crystal	symmetry	system	theory	remark	energy relative to the P4/mmm ordering [meV atom⁻¹]
Sc3IrZn2	I4/mmm	I4/mmm ordered phase, 67% dissimilar pairs	MS1	doubtful: it includes the strain energy of another functional's geometry	-16.60